Compound	Symmetry	Case	Theory	Remark	Result
SnHgAg2Se4	Pmn2_1, No. 31	silver vacancy defect, in the growth limit that most favours this defect	r2SCAN+rVV10 with HSE06 band edges	further charges may be stable	formation energy E_f of the defect with charge -1 for a Fermi level at the top of the valence band 0.61 eV
C2/m TaSb2(20-1) on Fm-3m Ag(100)	-	-	r2SCAN+rVV10	-	work of separation W_sep 1.57 J/m^2; shortest interatomic distance across the interface 2.66 Å; ΔΦ (TaSb2 relative to Ag) 0.587 eV